DFT results

formula & symmetry & system & theory & remark & result \\
\hline
CuAu-type In$_{0.5}$Ga$_{0.5}$As & - & Si substitutional on Ga next to a Te substitutional on As, compositionally ordered alloy & r²SCAN & - & E$_{rel}$ (lowest found at r = 4.84 Å, q = +2, zero at the nearest pair) -0.22 eV; E$_{rel}$ (lowest found at r = 5.01 Å, q = +2, zero at the nearest pair) -0.24 eV \\
2H-WSe$_2$ & P6$_3$/mmc, #194 & P substitutional on Se next to a missing W atom & r²SCAN & P_Se–v_W can rearrange into a lower defect & E$_{rel}$ (lowest found at r = 4.14 Å, q = -1, zero at the nearest pair) 0.27 eV; E$_{rel}$ (lowest found at r = 4.81 Å, q = -1, zero at the nearest pair) 0.51 eV; E$_{rel}$ (lowest found at r = 5.28 Å, q = -1, zero at the nearest pair) 0.22 eV \\
BN & F-43m & S on N's site next to S on N's site & r²SCAN & - & E$_{rel}$ (lowest found at r = 3.61 Å, q = +2, zero at the nearest pair) -0.15 eV \\
rutile SnO$_2$ & - & Nb substitutional on Sn next to a missing O atom & r²SCAN & - & E$_{rel}$ (lowest found at r = 3.61 Å, q = +3, zero at the nearest pair) -0.08 eV; E$_{rel}$ (lowest found at r = 3.81 Å, q = +3, zero at the nearest pair) 0.10 eV; E$_{rel}$ (lowest found at r = 4.26 Å, q = +3, zero at the nearest pair) -0.10 eV; E$_{rel}$ (lowest found at r = 4.67 Å, q = +3, zero at the nearest pair) 0.01 eV; E$_{rel}$ (lowest found at r = 4.83 Å, q = +3, zero at the nearest pair) -0.10 eV \\
hafnon (HfSiO$_4$) & - & Al substitutional on Si next to a N substitutional on O & r²SCAN & - & E$_{rel}$ (lowest found at r = 3.3 Å, q = -2, zero at the nearest pair) -0.72 eV; E$_{rel}$ (lowest found at r = 3.53 Å, q = -2, zero at the nearest pair) -0.75 eV; E$_{rel}$ (lowest found at r = 3.99 Å, q = -2, zero at the nearest pair) -0.60 eV; E$_{rel}$ (lowest found at r = 4.34 Å, q = -2, zero at the nearest pair) -0.75 eV \\
monoclinic HfO$_2$ & - & Mg substitutional on Hf next to a N substitutional on O & r²SCAN & - & E$_{rel}$ (lowest found at r = 4.6 Å, q = -3, zero at the nearest pair) -0.40 eV; E$_{rel}$ (lowest found at r = 4.92 Å, q = -3, zero at the nearest pair) -0.45 eV \\